Calculated properties

Formula  Space group  Functional  Cell volume V [Å³]  Number of formula units Z
trigonal InSb$_{4}$Te$_{7}$  P-3m1, #164  r2SCAN+rVV10  386.2  1